Simulation summary

Cs₁₀Cu₂Te₂Se₅ [P-3m1] / GGA-PBE / cell volume: 1001 Å³ / number of atoms in the cell: 19
KNi₂Sn₂ [I4/mmm] / r²SCAN / cell volume: 229.0 Å³ / number of formula units Z: 2 / volume per atom: 22.90 Å³
CaHg₂Te [P4/mmm] / r²SCAN+rVV10 / cell volume (Z = 1): 128.6 Å³
TiPtO₄ [I4₁md] / MACE-MPA-0+D3(BJ) (machine-learned potential) / cell volume: 260.5 Å³ / number of atoms in the cell: 24
NbAu₇ [Fm-3m] / SCAN+rVV10 / cell volume (32 atoms): 545.9 Å³
SiC [P6₃/mmc] / GGA-PBE / cell volume (Z = 2): 33.69 Å³
Ta₈Mo [I4/mmm] / HSE / cell volume (Z = 2): 319.8 Å³ / volume per atom: 17.76 Å³
BaCuO₂ [Cmmm] / GGA-PBEsol / cell volume (8 atoms): 117.7 Å³
SnSi₂ [I4/mmm] / GGA-PBE / cell volume: 119.5 Å³ / number of formula units Z: 2 / volume per atom: 19.92 Å³
ScAs₃S₆ [P6₃] / r²SCAN+rVV10 / cell volume: 516.4 Å³ / number of formula units Z: 2
Ba₃MgS₃Cl₂ [P6₃/mcm] / r²SCAN+rVV10 / cell volume (Z = 2): 486.5 Å³ / volume per atom: 27.03 Å³
V4AuC2S [P-6m2] / GGA-PBEsol / cell volume: 92.08 Å³ / number of atoms in the cell: 8